| Crystal | Space group | Theory | Result |
|---|---|---|---|
| GaGe$_{2}$InTe$_{5}$ | P3m1, trigonal | rev-vdW-DF2 | conventional cell volume 254.1 Å³; number of atoms in the cell 9; volume per atom 28.24 Å³ |
| Co$_{3}$AgCu$_{2}$ | P3m1, trigonal | r2SCAN | conventional cell volume 73.50 Å³; number of formula units Z 1 |
| InAlAsSb | R3m | PBEsol | conventional cell volume (hexagonal axes) 341.7 Å³; number of formula units Z 3 |
| Ti$_{2}$NbC$_{2}$N | I4mm, tetragonal | PBEsol | conventional cell volume 121.5 Å³; number of formula units Z 2; volume per atom 10.13 Å³ |
| SrIF | P4/nmm, tetragonal | r2SCAN | conventional cell volume (6 atoms) 166.1 Å³ |
| CuGaC$_{4}$P$_{4}$ | P-43m, cubic | PET-OMAD-S (machine-learned potential) | conventional cell volume (10 atoms) 294.1 Å³ |
| Nb8Au | I4/mmm | r2SCAN | conventional cell volume (Z = 2) 322.7 Å³ |
| TiNiH$_{3}$ | Cmcm, orthorhombic | r2SCAN | conventional cell volume 136.0 Å³; number of formula units Z 4 |
| Li$_{4}$RuGe | Immm, orthorhombic | r2SCAN | conventional cell volume (Z = 2) 165.1 Å³ |
| RbLi2As | Pmmn | r2SCAN+rVV10 | conventional cell volume 196.9 Å³; number of atoms in the cell 8 |
| Nb$_{4}$CrSi$_{3}$ | I4/mcm, tetragonal | PET-OMat-S (machine-learned potential) | conventional cell volume (Z = 4) 489.3 Å³ |
| LiBiO$_{3}$ | R-3c, rhombohedral | SevenNet-0 (machine-learned potential) | conventional cell volume (hexagonal axes) 380.5 Å³; number of formula units Z 6; volume per atom 12.68 Å³ |
| HfAs$_{2}$ | P4/nmm, tetragonal | SevenNet-l3i5 (machine-learned potential) | conventional cell volume 113.9 Å³; number of atoms in the cell 6; volume per atom 18.99 Å³ |
| CaIrGa$_{6}$ | P4/mmm, tetragonal | SevenNet-0 (machine-learned potential) | conventional cell volume (Z = 1) 154.1 Å³; volume per atom 19.26 Å³ |
| ZnAlPS | R3m, rhombohedral | PET-OMAD-S (machine-learned potential) | conventional cell volume (hexagonal axes, Z = 3) 237.9 Å³; volume per atom 19.83 Å³ |
| Fe5RhPt2 | P3m1 | MACE-MPA-0 (machine-learned potential) | conventional cell volume (Z = 1) 108.2 Å³ |
| AgBS2 | R3m | vdW-DF | conventional cell volume (hexagonal axes, 12 atoms) 216.5 Å³ |
| Cd$_{4}$BeS$_{4}$Se | R3m, rhombohedral | PET-OMat-S (machine-learned potential) | conventional cell volume (hexagonal axes) 733.9 Å³; number of formula units Z 3 |
| Ba$_{3}$PbCl$_{4}$F$_{4}$ | P4mm, tetragonal | rev-vdW-DF2 | conventional cell volume (Z = 1) 269.0 Å³ |
| K$_{3}$Bi$_{5}$Cu$_{2}$S$_{10}$ | Pnnm, orthorhombic | r2SCAN+rVV10 | conventional cell volume (Z = 2) 1003 Å³; volume per atom 25.07 Å³ |
| Sc$_{4}$PN$_{3}$ | Pm-3m, cubic | PBEsol | conventional cell volume (8 atoms) 103.8 Å³ |
| BaSeBr | Immm, orthorhombic | PBEsol | conventional cell volume (12 atoms) 421.8 Å³ |
| CaSnZr$_{2}$Se$_{6}$ | P4/mmm, tetragonal | PBE | conventional cell volume 284.5 Å³; number of formula units Z 1; volume per atom 28.45 Å³ |
| rock-salt BaSe | Fm-3m | MS2 | conventional cell volume 290.5 Å³; number of formula units Z 4 |
| Sc$_{4}$RhAu$_{2}$Ga | R-3m, rhombohedral | PBEsol | conventional cell volume (hexagonal axes, 24 atoms) 435.4 Å³; volume per atom 18.14 Å³ |
| Ca$_{2}$Pd$_{2}$Cd | Immm, orthorhombic | r2SCAN+D3(BJ)-ATM | conventional cell volume 222.8 Å³; number of atoms in the cell 10; volume per atom 22.28 Å³ |
| BaZnOS | P6$_{3}$mc, hexagonal | r2SCAN+D3(BJ) | conventional cell volume 169.2 Å³; number of atoms in the cell 8; volume per atom 21.15 Å³ |
| LiOsWO$_{6}$ | Pbcn, orthorhombic | HSE06+D3 | conventional cell volume (36 atoms) 380.2 Å³; volume per atom 10.56 Å³ |
| La2Cu2Te3Se | P-1 | r2SCAN | conventional cell volume 429.0 Å³; number of atoms in the cell 16 |
| Y$_{2}$Ag$_{3}$Pt$_{3}$P$_{2}$ | Fmm2, orthorhombic | HSE06 | conventional cell volume (40 atoms) 741.5 Å³; volume per atom 18.54 Å³ |
| SO2 | P42/mbc | optB88-vdW | conventional cell volume (Z = 8) 333.4 Å³ |
| CaF2 | Fm-3m | PBE | conventional cell volume (12 atoms) 167.7 Å³ |